thallium bismuth sulfide (R-3m) was studied in revPBE, where its volume of the conventional unit cell (hexagonal axes, 12 atoms) equals 346.2 Å³.

SnPbSi3Ge5 (P1) was studied in DFT-PBEsol, where its unit cell volume (Z = 1) equals 242.2 Å³.

Within r²SCAN+U, BaCo2O4 (Pmmn) is found to have a conventional cell volume of 345.2 Å³ and a number of atoms in the cell of 28.

Ga4Se (I4/m) was studied in r²SCAN+rVV10, where its unit cell volume equals 190.3 Å³ and its number of atoms in the cell equals 10.

ZrSi2C3 (Imm2) was studied in PET-OMAD-S (machine-learned potential), where its unit-cell volume equals 144.9 Å³ and its number of formula units Z equals 2.

Within PET-MAD-S 1.6 (machine-learned potential), Tl2H2I3Br (Fmm2) is found to have a unit cell volume of 1039 Å³, a number of formula units Z of 4 and a volume per atom of 32.46 Å³.

Within BLYP, Hf2Nb2Al3 (P6/mmm) is found to have a conventional cell volume (7 atoms) of 131.2 Å³.

Within DFT (r2SCAN), Pr2WN4 (Fddd) is found to have a unit cell volume (56 atoms) of 936.3 Å³ and a volume per atom of 16.72 Å³.

Within SevenNet-l3i5 (machine-learned potential), Li2Ga2SeTe3 (C2) is found to have a cell volume V of 465.1 Å³ and a number of formula units Z of 2.

zirconium nitride (P63/mmc) was studied in PET-MAD-S 1.6 (machine-learned potential), where its cell volume V (Z = 2) equals 48.07 Å³ and its volume per atom equals 12.02 Å³.

Within DFT-PBE, perovskite KMgF3 (Pm-3m) is found to have a volume of the conventional unit cell of 66.49 Å³, a number of formula units Z of 1 and a volume per atom of 13.30 Å³.

CaOs6Si4 (P-6m2) was studied in DFT (r2SCAN), where its volume of the conventional unit cell equals 157.6 Å³ and its number of formula units Z equals 1.

AuAlSe2 (P42/m) was studied in DFT (LDA), where its cell volume (8 atoms) equals 205.7 Å³ and its volume per atom equals 25.71 Å³.

Within hybrid DFT (HSE06), β-manganese selenide is found to have a unit-cell volume of 206.1 Å³ and a number of atoms in the cell of 8.

Na2H2F3(HF2) (Amm2) was studied in hybrid DFT (HSE06), where its unit cell volume equals 235.8 Å³ and its number of atoms in the cell equals 20.

Within hybrid DFT (HSE06), ordered CdSe0.25Te0.75 (Pm) is found to have a volume of the unit cell of 269.5 Å³, a number of atoms in the cell of 8 and a volume per atom of 33.69 Å³.